r2SCAN predicts that AcWO4F (No. 12) has an actinium 6d occupation number per atom of 0.9, a barycentre of the filled part of the Ac 6d band referenced to the valence band edge Ev of -2.39 eV, an actinium 5f occupation number per atom of 0.4, a barycentre of the filled part of the Ac 5f band referenced to the valence band edge Ev of -1.68 eV, a tungsten 5d occupation number per atom of 3.2 and a barycentre of the filled part of the W 5d band referenced to the valence band edge Ev of -3.21 eV.
r2SCAN gives ZnTi5 (No. 187) (in the unit cell of MgTi5) an ab-plane electron-phonon resistivity at room temperature of 46.99 μΩ-cm, a phonon contribution to the c-axis resistivity at room temperature of 228.3 μΩ-cm, an EPC constant λ of 0.436 and a conduction-electron mean free path at room temperature of 3.147 nm.
r²SCAN+U gives CaCuPu2O8 (Cmmm) a copper 3d occupation number per atom of 9.2, a barycentre of the filled part of the Cu 3d band referenced to the valence band edge Ev of -2.03 eV, a plutonium 6d occupation number per atom of 1.5, a barycentre of the filled part of the Pu 6d band referenced to the valence band edge Ev of -3.72 eV, a plutonium 5f occupation number per atom of 4.7 and a barycentre of the filled part of the Pu 5f band referenced to the valence band edge Ev of -1.98 eV.
HSE06 + SOC predicts that the interface of GaSb with InAlSb (43.75% In), pseudomorphic on GaSb(001) has a conduction band offset (In0.4375Al0.5625Sb relative to GaSb) of 0.423 eV, a valence band offset (GaSb relative to In0.4375Al0.5625Sb) of 0.126 eV, a calculated Eg(GaSb) of 0.589 eV and a calculated Eg(In0.4375Al0.5625Sb) of 1.14 eV.